Na2Sc2Te6Th (space group C2/m, #12) by r2SCAN+rVV10 → quadrupole coupling size (Sc) 2.08 MHz, highest NQR line (Sc) 0.426 MHz, field gradient Vzz (Th) 3.57 ×10²¹ V/m², field gradient's asymmetry (Th) 0.71, quadrupole coupling size (Th) 268 MHz, highest NQR line (Th) 74.5 MHz
Ag6KNbNdO12Sc3 (11-20) surface (space group P312, #149) by r2SCAN meta-GGA → surface energy 0.68 J/m²
Sr2CaRh (space group Cmcm) by r2SCAN+rVV10 → bulk modulus 23 GPa
AlCoSc (space group Pnma, #62) by r2SCAN meta-GGA → quadrupole coupling size (Co) 30.5 MHz, highest NQR line (Co) 6.31 MHz, field gradient Vzz (Al) -1.89 ×10²¹ V/m², field gradient's asymmetry (Al) 0.04, quadrupole coupling size (Al) 6.69 MHz, highest NQR line (Al) 2.01 MHz
CoSe2Ta (space group P21/c, #14) by r2SCAN+rVV10 → plasma frequency 0.43 eV, rms Fermi velocity 1.42 ×10⁵ m/s, resistivity times mean free path 408 ×10⁻¹⁶ Ω m², lowest plasma frequency 0.35 eV, highest plasma frequency 0.53 eV, resistivity times mean free path along best axis 291 ×10⁻¹⁶ Ω m²
Cu2GaIrSc4 (space group R-3m, #166) by r2SCAN meta-GGA → bulk modulus 109 GPa
Mg5Rh6Si (space group Cmmm) by r2SCAN meta-GGA → field gradient Vzz (Si) 1.02 ×10²¹ V/m², field gradient's asymmetry (Si) 0.77
BaGa3Pd (space group I4mm, #107) by r2SCAN meta-GGA → interband ε2 (3 eV) 6.7, interband ε2 (5 eV) 5.5
Br3La4Te2 (space group P-3m1, #164) by optB86b-vdW → barrier to sliding 2.02 meV/Å², barrier to sliding, at the harder gap if there are two 2.02 meV/Å²
Ag3Te2 (space group P-421m) by r2SCAN+rVV10 → mean Bader basin volume (Ag) 20.4 Å³, mean Bader basin volume (Te) 33.0 Å³
Hf4S10Zr (space group C2/m, #12), As_S (site 1 of 5), 5% As by ωB97X (remark: doubtful: the moment doesn't fit the electron count, so bands are partly filled on this k-mesh) → calculated widest gap near the Fermi level 1.517 eV, calculated gap between filled and empty levels 0.000 eV, net spin moment of the cell 0.500 μB, largest spin moment on one atom 0.179 μB
AlNbZr2 (space group Cmcm, #63) by r2SCAN meta-GGA → volume 19.8 Å³ per atom
B2TeTi5 (space group I4/mcm, #140) by r2SCAN meta-GGA → shear modulus 85.8 GPa, Young's modulus 215 GPa, Poisson ratio 0.25, density 5.61 g/cm³, hydrostatic bulk modulus 145 GPa
F3KOTe (space group P42/n, #86) by r2SCAN meta-GGA → energy above hull 0.0 meV/atom, cohesive energy 3.73 eV/atom, density 3.97 g/cm³, formation energy with spin-orbit coupling -2.285 eV/atom
O12P3Te2 (space group R-3, #148) by HSE06 hybrid DFT → sizes of the largest moments within atomic spheres (Te) 0.15 μB
WSeS (space group P-3m1), holes by r2SCAN + SOC (remark: The undoped crystal's own electrons and holes change the coefficient by 10 μV/K or more up to 10¹⁸ per cm³ at 900 K, and the second set's often at heavier doping and lower temperature too. Those values hang on the gap, and on giving electrons and holes the same relaxation time. r2SCAN usually makes a gap too narrow. HSE06 gives these bands a gap of 1.33 eV) → Seebeck coefficient at 900 K (doping 1e+18 per cm³) 365 μV/K, Seebeck coefficient at 900 K (doping 1e+19 per cm³) 401 μV/K, Seebeck coefficient at 900 K (doping 1e+20 per cm³) 214 μV/K, Seebeck coefficient at 900 K (doping 1e+21 per cm³) 87 μV/K